Simulation summary

Crystal & Space group & Functional & Result \\
\hline
Sn$_{4}$As$_{3}$Se & No. 12 & r²SCAN+rVV10 & band centre from the Fermi level (filled shells, As 4p) -3.38 eV; electrons per atom (filled shells, Se 4p) 4.4; band centre from the Fermi level (filled shells, Se 4p) -3.61 eV \\
GeIrTe$_{4}$ & No. 12 & r²SCAN+rVV10 & band centre from the Fermi level (filled shells, Te 5s) -11.46 eV; electrons per atom (filled shells, Te 5p) 4.1; band centre from the Fermi level (filled shells, Te 5p) -3.25 eV \\